DFT results

With rSCAN, we obtain for LuAuSi (P6₃mc) a unit cell volume of 115.4 Å³ and a number of atoms in the cell of 6. With r²SCAN+U, we obtain for RbCoOs₂O₈ (C2/m) a cell volume (24 atoms) of 397.2 Å³ and a volume per atom of 16.55 Å³. Calculations on CuGa₂S₃Br (P1) with PET-OMAD-S (machine-learned potential) yield a unit cell volume (7 atoms) of 147.6 Å³ and a volume per atom of 21.09 Å³. Calculations on RaBr₄ (P1̄) with DFT (PBEsol) yield a unit cell volume of 339.6 Å³ and a number of atoms in the cell of 10. With RPBE, we obtain for ZrVSiGe (Pm) a conventional cell volume (Z = 2) of 134.1 Å³. Calculations on HfSnO₄ (P4̄m2) with DFT (PBEsol) yield a volume of the unit cell of 67.09 Å³ and a number of formula units Z of 1. With DFT (PBEsol), we obtain for Cu₂I₃ (Cc) a conventional cell volume of 580.5 Å³ and a number of atoms in the cell of 20. With DFT (r2SCAN), we obtain for Na3CdNi4O8 (C2/m) a unit cell volume (64 atoms) of 643.8 Å³ and a volume per atom of 10.06 Å³. With DFT (r2SCAN), we obtain for LaPdSn (P6̄m2) a cell volume (Z = 1) of 75.89 Å³. With DFT (r2SCAN), we obtain for Y3Co2B2N3 (I4/mmm) a unit-cell volume (Z = 2) of 238.0 Å³. Calculations on CdAgBi (P6₃mc) with SevenNet-0 (machine-learned potential) yield a unit-cell volume of 158.9 Å³, a number of atoms in the cell of 6 and a volume per atom of 26.48 Å³. With r²SCAN+rVV10, we obtain for ZrTi₂S₆ (P3̄1m) a cell volume V (9 atoms) of 184.5 Å³. Calculations on YCuOSe (P4/nmm) with DFT (r2SCAN) yield a unit cell volume of 131.1 Å³ and a number of atoms in the cell of 8. Calculations on Ca4Cu4SbAs3 (I4mm) with DFT (r2SCAN) yield a cell volume V of 487.5 Å³, a number of formula units Z of 2 and a volume per atom of 20.31 Å³. Calculations on Ta₂AsPO₁₀ (C2) with DFT (r2SCAN) yield a volume of the unit cell (28 atoms) of 366.4 Å³ and a volume per atom of 13.09 Å³. With DFT (PBEsol), we obtain for potassium dichloroargentate(I) (Pmn2₁) a cell volume V of 200.4 Å³ and a number of atoms in the cell of 8. With DFT (LDA), we obtain for HfZrO4 (Cmmm) a unit cell volume (12 atoms) of 146.8 Å³. With hybrid DFT (HSE06), we obtain for RbBrF (I4/mmm) a cell volume V (Z = 4) of 331.3 Å³. Calculations on ZnN₆O₁₄ (Fdd2) with r²SCAN+rVV10 yield a conventional cell volume (168 atoms) of 2036 Å³ and a volume per atom of 12.12 Å³. Calculations on MgTa₄InC₂ (P6̄m2) with DFT (r2SCAN) yield a cell volume (Z = 1) of 124.8 Å³. Calculations on HfZrCSe (R3m) with hybrid DFT (HSE06) yield a unit cell volume (hexagonal axes, Z = 3) of 191.8 Å³. Calculations on HfZrC₂ (P4/mmm) with optB88-vdW yield a cell volume of 51.46 Å³ and a number of formula units Z of 1. With MS-B86bl, we obtain for Sc6MnGeN (F-43m) (remark: doubtful) a volume of the conventional unit cell (36 atoms) of 702.9 Å³ and a volume per atom of 19.52 Å³. With MACE-MPA-0 (machine-learned potential), we obtain for ZnSn (Pm-3m) a unit cell volume of 44.41 Å³, a number of atoms in the cell of 2 and a volume per atom of 22.20 Å³. With DFT (PBE), we obtain for ScZrTe₆ (Pm) a unit-cell volume (8 atoms) of 251.2 Å³. Calculations on CrRhNi₂ (F222) with MACE-MPA-0 (machine-learned potential) yield a conventional cell volume of 192.8 Å³, a number of formula units Z of 4 and a volume per atom of 12.05 Å³. Calculations on Ta (Im-3m) with PBE+rVV10L yield a cell volume V of 36.28 Å³ and a number of atoms in the cell of 2. With DFT (r2SCAN), we obtain for Fe₄CoIr₃ (Im3̄m) a unit-cell volume of 211.0 Å³ and a number of atoms in the cell of 16. With hybrid DFT (HSE06), we obtain for SrCaSn (Pnma) a unit cell volume (Z = 4) of 423.1 Å³. Calculations on Mg₃Be₄Te₇ (C2) with r²SCAN+rVV10 yield a conventional cell volume (Z = 2) of 746.8 Å³. With DFT (PBEsol), we obtain for WNbMo3 (R3m) a conventional cell volume (hexagonal axes) of 236.5 Å³ and a number of atoms in the cell of 15. With DFT (LDA), we obtain for fluorite silicon(IV) oxide a unit-cell volume of 91.93 Å³, a number of formula units Z of 4 and a volume per atom of 7.661 Å³.